According to r2SCAN meta-GGA, VMo2C2 [R-3m] has a unit cell volume (hexagonal axes, Z = 3) of 165.4 Å³ and a volume per atom of 11.03 Å³.
According to r²SCAN+rVV10, Ba2As [R-3m] has a unit cell volume (hexagonal axes, Z = 3) of 454.0 Å³.
At the r2SCAN meta-GGA level, AgIn2NiSb2 [F222] shows a unit cell volume (24 atoms) of 510.8 Å³.
According to HSE06 hybrid DFT, BT2 (BaTi2O5) [C2] has a unit cell volume (Z = 6) of 610.1 Å³.
At the r²SCAN+U+rVV10 level, FeSb3O6 [P-1] shows a unit cell volume (Z = 2) of 328.6 Å³ and a volume per atom of 16.43 Å³.
According to rev-vdW-DF2, SnPtS2Se2 [P2/m] has a unit cell volume (Z = 1) of 135.2 Å³.
At the GGA-PBEsol level, Sn3Si5 [Cm] shows a unit cell volume of 399.1 Å³, a number of formula units Z of 2 and a volume per atom of 24.94 Å³.
According to GGA-PBE, La2Y4O9 [C2/m] has a unit cell volume (Z = 2) of 450.6 Å³.